First-principles data

crystal	space group	functional	calculated smallest direct gap [eV]
NaC2N3	P2_1/c, monoclinic	r2SCAN meta-GGA	3.93
MgGaTiO4	P4122	HSE06 hybrid DFT	2.54